{"formula": "UPd2Sn", "sg": "Pnma", "xc": "r2SCAN", "states at Fermi level with spin-orbit coupling [per eV per atom]": 0.88}
{"formula": "FeAu5", "sg": "Cmmm", "xc": "r2SCAN", "remark": "without LO-TO splitting", "highest zone-center phonon [cm-1]": 162}